Q: What does WC give for rock-salt KBr?
A: The calculated Eg is 4.42 eV.
In the lab, it shows a band gap of 7.5 eV (NaCl structure, approximate value).

Task: estimate the r2SCAN+U result for Ti2CrKO6 [P2/m, No. 10] (remark: the magnetic order is undecided).
Answer: net magnetic moment μ 0.00 μ_B/atom

Q: What does r2SCAN give for SrPo2 [I4/mcm]?
A: The D_calc is 7.30 g cm⁻³, the cohesive energy (E_coh) is 3.18 eV per atom and the N(EF) is 0.037 per eV per atom.

Task: estimate the r2SCAN+rVV10 result for KN3 [Pnnm, No. 58].
Answer: bulk modulus B0 20 GPa
As measured, KN3 (I4/mcm) has a bulk modulus of 18.6 GPa.